First-principles data

Ba3SrRe2O9 in P63/m
functional: r2SCAN
conventional cell volume: 464.7 Å³
number of atoms in the cell: 30
volume per atom: 15.49 Å³

Hg<sub>3</sub>Zr<sub>5</sub> in P4/mmm
functional: r2SCAN
conventional cell volume (Z = 1): 175.5 Å³
volume per atom: 21.94 Å³